DFT results

Crystal, Symmetry, Theory, Result
HgZn₂Se₂Te, "P3m1, no. 156", PBE, volume of the conventional unit cell 166.5 Å³; number of atoms in the cell 6; volume per atom 27.74 Å³
Sc₂GaN₃, "Immm, no. 71", PET-MAD-S 1.6 (machine-learned potential), unit cell volume 129.1 Å³; number of formula units Z 2; volume per atom 10.76 Å³
rhombohedral germanium(II) telluride, -, PBEsol, volume of the unit cell (hexagonal axes) 156.9 Å³; number of formula units Z 3; volume per atom 26.15 Å³
Hf₂VNiSi₄, "Pm, no. 6", PET-OMat-S (machine-learned potential), cell volume 125.3 Å³; number of atoms in the cell 8